| Formula | Space group | Functional | Real dielectric function ε$_{1}$(633 nm) | Optical dielectric constant (imaginary part, 633 nm) |
|---|---|---|---|---|
| rhombohedral Au$_{4}$Ba$_{8}$Pt | R$\bar{3}$m, No. 166 | r²SCAN | -6.7 | 7.7 |